monazite-type PbSeO₄ / DFT-r2SCAN / vibrational entropy (50 K) 25.2 J/(mol K) / vibrational entropy (100 K) 61.8 J/(mol K) / vibrational entropy (200 K) 118.8 J/(mol K) / vibrational entropy (298 K) 160.8 J/(mol K) / vibrational entropy (600 K) 249.6 J/(mol K) / vibrational entropy (1000 K) 322.2 J/(mol K) [observed: standard entropy 167.8 J/(mol K) (298 K)]
As2 Ba3 O8 [R3̄m] / DFT-r2SCAN / vibrational entropy (50 K) 40 J/(mol K) / vibrational entropy (100 K) 116 J/(mol K) / vibrational entropy (200 K) 240 J/(mol K) / vibrational entropy (298 K) 335 J/(mol K) / vibrational entropy (600 K) 530 J/(mol K) / vibrational entropy (1000 K) 688 J/(mol K) [observed: standard entropy 309.6 J/(mol K) (298.15 K)]